First-principles data

Task: estimate the HSE06 result for an O self-interstitial in Y3IrO6 (#148) (remark: further charges may be stable).
Answer: ε(0/-1) − Ev 0.94 eV, Ec − ε(0/-1) 2.91 eV, ε(-1/-2) − Ev 1.01 eV and Ec − ε(-1/-2) 2.85 eV

Task: estimate the r²SCAN + spin-orbit coupling result for CaMnOSe (#36).
Answer: magnetic anisotropy constant K 0.10 MJ/m³ and anisotropy energy E_ani 0.051 meV per magnetic atom

Task: estimate the HSE06 result for a neutral Nb vacancy (next to 14 Nb) in Nb5In (#123) (indium-rich, 24 atoms/cell) (remark: doubtful: it includes the strain energy of another functional's geometry).
Answer: defect formation energy 4.3 eV

Task: estimate the r2SCAN result for Ni2AuSn4 (#166).
Answer: average volume per atom 20 Å^3/atom

Task: estimate the r2SCAN result for Sc2RhGe2 (#127).
Answer: bare plasma frequency ωpl 3.22 eV, vF,rms 3.65 ×10⁵ m/s, ρ0 × λ 17.8 ×10⁻¹⁶ Ω m², plasma frequency along the direction where it is lowest 2.90 eV, highest plasma frequency ωp in any direction 3.78 eV and ρ × λ (best axis) 12.7 ×10⁻¹⁶ Ω m²

Task: estimate the HSE06 result for S diffusing interstitially in hafnium oxide (#29) (polar orthorhombic, q=+2).
Answer: migration energy barrier along the [0 0 1] direction 1.25 eV

Q: What does r²SCAN+D3(BJ) give for PrHI2 (#194)?
A: The E_form is -1.7 eV per atom.

Q: What does r2SCAN give for Sc2V4Cu3C3 (C2/c)?
A: The main component Vzz of the EFG tensor at Sc is 2.31 ×10²¹ V/m², the EFG asymmetry parameter η at the Sc site is 0.43, the magnitude of CQ(Sc) is 12.3 MHz and the highest Sc NQR frequency is 2.59 MHz.

Task: estimate the r²SCAN+U result for Rb3NiF7 (#127).
Answer: electron mass parallel to the c-axis 14 m_0

Task: estimate the r²SCAN+rVV10 result for a TaN(10-10) (P-62m)/hexagonal Si3N4(10-10) stack.
Answer: shortest interfacial contact distance 1.67 angstrom and interface dipole -1.31 eV

Q: What does HSE06 give for K4Nd3TbSe8 (R-3m) (remark: 4f levels left out)?
A: The theoretical band gap is 2.6 eV.

Task: estimate the r2SCAN result for the (10-2) surface plane of CaP7 (#14) (CaP-terminated, with 2 P beneath).
Answer: γ_surf 0.3 J/m^2

Q: What does r²SCAN+D4 give for HgZn7S8 (#156)?
A: The theoretical band gap is 1.4 eV.

Q: What does r²SCAN shifted to the HSE06 gap give for BaBO2(OH) (#14)?
A: The direct absorption edge (α = 1 μm⁻¹) is 6.53 eV, the theoretical energy difference ΔE (absorption onset minus band gap) is 0.76 eV, the direct absorption edge (α = 10 μm⁻¹) is 7.36 eV, the direct absorption coefficient at 589 nm is 0.00 per μm and the ideal solar cell efficiency for a 0.5 μm thick absorber with direct absorption only is 0.0 %.

Q: What does r2SCAN give for SrZn4Si3 (#123)?
A: The reflectance at a wavelength of 450 nm is 56 %, the reflectance at a wavelength of 550 nm is 55 %, the reflectance at a wavelength of 633 nm is 55 % and the reflectance at a wavelength of 650 nm is 55 %.

Q: What does HSE06 give for the (110) surface plane of Cu2ZnSiSe2S2 (#5) (terminated by a half layer of Se, with Zn beneath, from the bulk band edges)?
A: The valence band maximum below the vacuum level is 5.8 eV.

Task: estimate the PBEsol result for AuCuAgSn (#40).
Answer: E_form 0.0 eV per atom

Q: What does r²SCAN+rVV10 give for CaSc5Bi6 (C2/m)?
A: The main component Vzz of the EFG tensor at Ca is -0.10 ×10²¹ V/m², the EFG asymmetry parameter η at the Ca site is 0.70, the magnitude of CQ(Ca) is 0.100 MHz and the highest Ca NQR frequency is 0.020 MHz.

Task: estimate the r2SCAN result for PrOs2Si2 (#139).
Answer: absorptive part of the interband relative permittivity at 3 eV 9.0 and absorptive part of the interband relative permittivity at 5 eV 9.8

Q: What does PBEsol+U give for copper nitride (#221) (+0.75% isotropic strain within the (001) plane)?
A: The theoretical minimum direct band gap is 1.051 eV.
As measured, Cu3N (Pm-3m) has a smallest direct gap of 1.9 eV (direct Tauc gap, N-rich film sputtered in N2+Ar at 5.0 Pa, surface oxidised, transmission).

Q: What does r²SCAN+rVV10 with the gap of HSE06, with independent particles give for Sc2OI3 (C2/m)?
A: The extinction coefficient k of the film at 193 nm is 1.33 and the n_film(193 nm) is 2.13.

Task: estimate the r²SCAN+rVV10 shifted to the HSE06 gap result for C4H2Cl2N4O3 (#14).
Answer: direct absorption edge (α = 1 μm⁻¹) 4.34 eV, theoretical energy difference ΔE (absorption onset minus band gap) 0.01 eV, direct absorption edge (α = 10 μm⁻¹) 4.36 eV, direct absorption coefficient at 589 nm 0.00 per μm and ideal solar cell efficiency for a 0.5 μm thick absorber with direct absorption only 0.0 %

Task: estimate the r2SCAN result for Nb2Ir2InSb (#122) (T = 600 K).
Answer: median mean free path Λ of thermal energy carriers 39 nm, thermal-conductivity-weighted median phonon group velocity 2.5 km/s and median τph (heat carriers) 13 ps

Q: What does r²SCAN+U and HSE06 give for CaNiF5 (C2/c)?
A: The highest infrared-active longitudinal optical mode frequency is 735 1/cm.